First-principles data

formula & symmetry & method & reflectivity (450 nm) [%] & reflectivity (550 nm) [%] & reflectivity (633 nm) [%] & reflectivity (650 nm) [%] \\
\hline
Rh$_5$Si$_3$ & Pbam & r²SCAN & 52 & 57 & 57 & 56 \\
Ag$_2$Ca$_2$Ba & P2$_1$/m & r²SCAN & 50 & 59 & 65 & 66 \\
Fe2NiIr & I4/mmm & r²SCAN & 68 & 67 & 67 & 66 \\
Ga$_6$PdRh$_5$ & Immm & r²SCAN & 44 & 43 & 45 & 46 \\
BiSnSe & R3m & r²SCAN+rVV10 & 55 & 53 & 50 & 51 \\
Ir$_2$LaCa$_3$ & C2/m & r²SCAN & 45 & 49 & 51 & 51 \\
CuLaSbO & P4/nmm & r²SCAN & 36 & 23 & 15 & 13 \\
Ta6W5Ir & Immm & r²SCAN & 51 & 55 & 59 & 60 \\
FeZn7 & Fm-3m & r²SCAN & 67 & 60 & 65 & 66 \\
Ru$_4$TaZr$_3$ & Pmmm & r²SCAN & 51 & 51 & 51 & 51 \\
ZnAgCa$_2$ & P4/mmm & r²SCAN & 45 & 46 & 54 & 57 \\
La2AgGa3Al4 & P-4m2 & r²SCAN & 57 & 59 & 60 & 60 \\
HfPd6Au2 & C2/m & r²SCAN & 53 & 58 & 60 & 61 \\
AgY$_5$ & P4/mmm & r²SCAN & 49 & 50 & 49 & 50 \\
GaMgN & P4/nmm & r²SCAN & 39 & 60 & 67 & 68 \\
SnAgLi$_2$ & Fm$\bar{3}$m & r²SCAN & 73 & 47 & 50 & 52 \\
Ca3Ag8Sn & R3m & r²SCAN & 62 & 66 & 68 & 69 \\
Zr4GeSb & P4/mcc & r²SCAN & 46 & 50 & 53 & 53 \\
Lu2Ni3Si5 & Ibam & r²SCAN & 49 & 48 & 48 & 49 \\
Co5Ir & P-62m & r²SCAN & 66 & 68 & 66 & 66 \\
AuZr$_2$Sc & P4mm & r²SCAN & 51 & 58 & 65 & 65 \\
SnIr$_2$LaP & P4/nmm & r²SCAN & 43 & 41 & 43 & 43 \\
Ru$_5$NbHf$_4$ & P4/mmm & r²SCAN & 50 & 52 & 53 & 53 \\
RhCa$_3$N$_3$ & P6$_3$/m & r²SCAN & 30 & 28 & 23 & 22 \\
AuMgO$_2$ & Cmmm & r²SCAN & 25 & 24 & 20 & 20 \\
W$_3$Ti & Fm$\bar{3}$m & r²SCAN & 51 & 54 & 53 & 54 \\
Sn$_6$PdSr$_2$ & P$\bar{3}$m1 & r²SCAN & 65 & 62 & 61 & 60 \\
Ni$_9$CeSi$_4$ & I4/mcm & r²SCAN & 45 & 52 & 54 & 54 \\
InIr$_2$NiB & P4/mmm & r²SCAN & 45 & 51 & 50 & 51 \\
Al$_3$Ga$_8$La$_3$ & Immm & r²SCAN & 63 & 63 & 66 & 66 \\
GaInZnPd & Cm & r²SCAN & 63 & 68 & 68 & 68 \\
Ag$_3$GeSe$_2$S$_2$ & C2 & r²SCAN & 18 & 22 & 15 & 14 \\